Computed values

Within r2SCAN+rVV10, Ag6Cd2Sn in P-1, triclinic (remark: 36% if the elements aren't told apart) is found to have a percentage area of the main crystallographic form in the equilibrium habit of 15 %.